Computed values

According to r²SCAN+rVV10, Au(111) on HfN(110) (rock salt structure) has a work of separation W_sep of 3.16 J/m², a work of adhesion Wad (at most 2γ_metal) of 2.45 J/m², an angle of contact of 0 ° and an interfacial spacing d of 2.32 Å.
At the r²SCAN+rVV10 level, P63/mmc NiSb(10-11) on I41/amd Mo2N(001) shows a work of separation W_sep of 2.74 J/m², a minimum interfacial distance of 1.96 Å and a junction contact potential of 0.70 eV.